crystal; symmetry; system; functional; remark; result
K3Sb(10-11) (P63/mmc) grown on C(110) (Fd-3m); -; -; r²SCAN+rVV10; -; shortest nearest-neighbor distance across the interface 2.93 Å
URu2Si2; I4/mmm; (100) surface, 4.1 Å film; PBEsol+SOC; not the ground state; magnetic moment 0.30 Bohr magnetons per atom